Simulation summary

[GGA-PBEsol] V5Se4 in I4/m, No. 87: cell volume = 276.0 Å³, number of formula units Z = 2, volume per atom = 15.33 Å³
[r2SCAN+SOC] Nb6CN5 in P-3m1: volume of the conventional unit cell (Z = 1) = 130.1 Å³
[r²SCAN] Mo2GaCuO8 in P2/c, No. 13: cell volume V (24 atoms) = 255.1 Å³, volume per atom = 10.63 Å³
[r2SCAN+SOC] SnO2 in Pbca, No. 61: unit cell volume = 303.0 Å³, number of atoms in the cell = 24
[r²SCAN] V2BiSmO8 in I-4, No. 82: conventional cell volume = 301.4 Å³, number of formula units Z = 2, volume per atom = 12.56 Å³
[GGA-PBE] HgS in P63mc, No. 186: volume of the unit cell = 216.7 Å³, number of atoms in the cell = 8, volume per atom = 27.09 Å³
[GGA-PBEsol] beta-Ga2O3 in C2/m, No. 12: volume of the unit cell = 211.4 Å³, number of atoms in the cell = 20, volume per atom = 10.57 Å³
[PET-MAD-S 1.6 (machine-learned potential)] Sn5Se4Te in I4/mmm, No. 139: volume of the conventional unit cell = 569.4 Å³, number of formula units Z = 2
[BEEF-vdW] ZrHf2Sc9 in Immm, No. 71: unit-cell volume (24 atoms) = 565.0 Å³
[r²SCAN] Sn4Au3Li in P63mc, No. 186: unit cell volume = 366.7 Å³, number of formula units Z = 2
[PET-OMat-S (machine-learned potential)] Ni14CoMn in Amm2, No. 38: unit cell volume = 349.3 Å³, number of formula units Z = 2, volume per atom = 10.92 Å³
[optB88-vdW] Ge3S5Se in Cm, No. 8: volume of the unit cell (Z = 2) = 376.7 Å³, volume per atom = 20.93 Å³
[r²SCAN] Be4PtCo3 in P4/mmm, No. 123: conventional cell volume (8 atoms) = 74.72 Å³
[MACE-MPA-0 (machine-learned potential)] MoPt3 in P63/mmc: volume of the unit cell (8 atoms) = 122.0 Å³
[r²SCAN] PbSi9O20 in I-4, No. 82: unit cell volume (Z = 2) = 927.6 Å³
[LDA] CuCaOSe in Pmmm, No. 47: unit-cell volume (Z = 1) = 69.90 Å³, volume per atom = 17.48 Å³
[SevenNet-l3i5 (machine-learned potential)] Ti3Ni5 in P4/mmm: cell volume V (Z = 1) = 100.1 Å³
[HSE] HgCsCl3 in Pmm2, No. 25: unit cell volume (5 atoms) = 167.2 Å³
[rigid-ion Morse (force field)] MgSiO3 post-perovskite: cell volume = 174.0 Å³, number of atoms in the cell = 20, volume per atom = 8.698 Å³
[MACE-MPA-0 (machine-learned potential)] CuV in Pmma, No. 51: volume of the unit cell (Z = 2) = 50.23 Å³
[r²SCAN] IrFe in P-6m2, No. 187: unit cell volume = 26.48 Å³, number of formula units Z = 1, volume per atom = 13.24 Å³
[r2SCAN+rVV10] SmAuBi2 in P4/nmm: unit cell volume (8 atoms) = 209.2 Å³
[MACE-MPA-0 (machine-learned potential)] CaMgB8 in Pmn21: unit cell volume = 187.2 Å³, number of formula units Z = 2
[optB88-vdW] ScAuTe2 in P-3m1, No. 164: unit-cell volume (4 atoms) = 106.4 Å³
[SCAN] K2Cd(CN)4 in Fd-3m: volume of the conventional unit cell (Z = 8) = 2100 Å³, volume per atom = 23.86 Å³
[GGA-PBEsol] PbSiSb2 in R3m: unit-cell volume (hexagonal axes, 12 atoms) = 383.5 Å³
[r²SCAN] Ag3GaAl4 in Pmn21: unit cell volume = 278.4 Å³, number of formula units Z = 2
[r²SCAN] InMg2Sc in P4/mmm, No. 123: unit-cell volume (Z = 1) = 87.88 Å³
[r2SCAN+rVV10] Sb3S2 in I4/mmm, No. 139: unit cell volume (Z = 2) = 240.0 Å³
[r²SCAN] Zn8Ag2AuCu3 in Pm, No. 6 (remark: doubtful: the cell's symmetry or starting geometry may have kept it from a lower structure): conventional cell volume (14 atoms) = 208.8 Å³
[MACE-MPA-0 (machine-learned potential)] α-quartz GeO2: unit cell volume (Z = 3) = 129.3 Å³
[PET-OMAD-S (machine-learned potential)] PtRuTa2 in I4/mmm, No. 139: unit-cell volume = 125.4 Å³, number of formula units Z = 2